First-principles data

Compound; Theory; Remark; Electron barrier [eV]; Hole barrier [eV]
Im-3m Li(100) on Fm-3m CaO(100); r2SCAN+rVV10 with HSE06 band edges; this method failed a lab check: a barrier's change between two metals on one substrate; 0.885; 4.43